orthorhombic Co3PtCu5 (space group Fmm2, No. 42) / MACE-MPA-0 (machine-learned potential) / unit-cell volume 435.2 Å³ / number of atoms in the cell 36 / volume per atom 12.09 Å³
cubic TiCoNiZn (space group F-43m, No. 216) / GGA-PBEsol / unit-cell volume (16 atoms) 190.8 Å³ / volume per atom 11.92 Å³
α-Ti (space group P63/mmc) / GGA-PBE / cell volume (2 atoms) 35.01 Å³
CuAu-ordered AISe (space group P-4m2, No. 115) / r²SCAN / volume of the conventional unit cell 112.1 Å³ / number of atoms in the cell 4 / volume per atom 28.02 Å³
rhombohedral tritin tetranitride (space group R-3m, No. 166) / LDA / unit cell volume (hexagonal axes) 270.0 Å³ / number of formula units Z 3
tetragonal GeTiO3 (space group P4mm, No. 99) / GGA-PBE / volume of the conventional unit cell 66.16 Å³ / number of atoms in the cell 5 / volume per atom 13.23 Å³
trigonal caesium hexafluoroplatinate(IV) (space group P-3m1, No. 164) / PET-MAD-S 1.6 (machine-learned potential) / conventional cell volume 168.2 Å³ / number of atoms in the cell 9
monoclinic Ca2Hf3O8 (space group C2/m, No. 12) / GGA-PBEsol / volume of the unit cell 361.4 Å³ / number of formula units Z 2
alpha-sodium tetrahydroaluminate / HSE / unit-cell volume (24 atoms) 274.1 Å³ / volume per atom 11.42 Å³
antifluorite sodium monoxide / GGA-PBEsol / unit cell volume 169.0 Å³ / number of atoms in the cell 12
orthorhombic Na2Fe2O5 (space group Pbam, No. 55) / r2SCAN+U / cell volume (Z = 2) 202.0 Å³
trigonal Al3Co2 (space group P-3m1, No. 164) / AM05 / unit cell volume 66.87 Å³ / number of atoms in the cell 5
wurtzite mercury(II) selenide / WC / volume of the conventional unit cell (Z = 2) 117.7 Å³
Ga2AlB2As5 (space group Cm) / r2SCAN+D3(BJ) / unit cell volume (Z = 2) 372.1 Å³
tetragonal Al4NPAs2 (space group I-4, No. 82) / PET-OMAD-S+D3(BJ) (machine-learned potential) / unit cell volume 285.6 Å³ / number of formula units Z 2
orthorhombic TiTa3NbC5 (space group Imm2, No. 44) / PET-OMat-S (machine-learned potential) / unit cell volume (Z = 2) 221.8 Å³
monoclinic Mg2Nb2IBr7 (space group Cm, No. 8) / rVV10 / volume of the unit cell 655.3 Å³ / number of formula units Z 2
tetragonal Ca3In2 (space group P4/mbm, No. 127) / AM05 / unit cell volume (Z = 2) 309.7 Å³ / volume per atom 30.97 Å³
GdB6 (space group Pm-3m) / r²SCAN / unit-cell volume (Z = 1) 68.95 Å³
orthorhombic Cd3MnTe4 (space group Pmn2_1, No. 31) / r2SCAN+rVV10 / volume of the unit cell (16 atoms) 539.7 Å³
monoclinic Pd5Ge (space group C2/m, No. 12) / r2SCAN+SOC / unit cell volume 179.1 Å³ / number of formula units Z 2
KSnAs (space group P63mc) / PET-MAD-S 1.6 (machine-learned potential) / volume of the unit cell (Z = 2) 188.7 Å³ / volume per atom 31.44 Å³
Ba3Hf2ZrO9 (space group Cmmm) / HSE / unit cell volume (30 atoms) 438.4 Å³
triclinic SiAsS (space group P-1, No. 2) / rVV10 / volume of the conventional unit cell 142.4 Å³ / number of formula units Z 2 / volume per atom 23.73 Å³
trigonal ordered In0.5Al0.5Sb0.5As0.5 (space group P3m1, No. 156) / r2SCAN0 / unit-cell volume 113.2 Å³ / number of atoms in the cell 4 / volume per atom 28.30 Å³
rhombohedral VTiC2 (space group R-3m, No. 166) / LAK / unit cell volume (hexagonal axes) 116.4 Å³ / number of atoms in the cell 12
WPt6Au (space group P4/mmm) / r²SCAN / unit-cell volume (Z = 1) 124.3 Å³
trigonal InRhCl6 (space group P312, No. 149) / rev-vdW-DF2 / volume of the unit cell (8 atoms) 198.6 Å³ / volume per atom 24.82 Å³
CuIn (space group R-3m) / GGA-PBEsol / volume of the unit cell (hexagonal axes, 6 atoms) 103.9 Å³
orthorhombic CuHg2InS4 (space group Pmn2_1, No. 31) / r2SCAN+rVV10 / unit cell volume (16 atoms) 370.7 Å³
B2 AuCd (space group Pm-3m, No. 221) / LDA / unit cell volume (Z = 1) 35.37 Å³ / volume per atom 17.68 Å³
cubic perovskite caesium magnesium fluoride / r²SCAN / cell volume V (5 atoms) 73.75 Å³